Simulation summary

[HSE06+BSE] NaYOsH6 (space group F-43m), at a pressure of 4 GPa: refractive index at 589 nm with excitons = 2.451
[HSE06+BSE] 4H-SiC, +1.5% isotropic strain within the (10-10) plane: refractive index at 589 nm with excitons = 2.714; vs measured: unstrained SiC (4H, P63mc): refractive index 2.698 (at 498 nm)
[HSE06+BSE] K2PdH6 (space group Fm-3m): refractive index at 589 nm with excitons = 2.018